Simulation summary

According to G0W0 with the Bethe-Salpeter equation (from r2SCAN), K2NiF4-type Ba₂SnO₄ has an energy of the lowest direct exciton by G0W0 and the Bethe-Salpeter equation of 4.80 eV and a calculated binding energy of the exciton that the optical gap counts of 0.38 eV.